Nb3Pd2Zr5 (Amm2); vdW-DF3-opt2 (remark: doubtful: the cell and its end members may not have kept one structure); Nb4Pd–Zr4Pd mixing energy (Fmmm endmembers as reference): 97.72 meV per atom